First-principles data

compound, symmetry, case, theory, remark, result
2H-molybdenum(IV) sulfide, -, (P_S + F_S) complex, HSE06, shallow levels aren't counted, highest stable charge 0 e; lowest stable charge -1 e
copper selenophosphate (Cu3PSe4), P-43m, +1% biaxial strain in the (001) plane, r2SCAN, -, "density of states within about 0.2 eV of the Fermi level 0.330 states/eV per atom; energy relative to the unstrained cell 0.963 meV/atom; mean in-plane stress, positive in tension 0.722 GPa"
Mg5P3, R-3m, -, r2SCAN+rVV10, -, density 2.30 g/cm³; energy above competing phases 152 meV/atom; cohesive energy 3.08 eV/atom; states at Fermi level 0.30 per eV per atom
La4SnP2, I-42d, -, r2SCAN+rVV10, -, states at the Fermi level 0.84 per eV per atom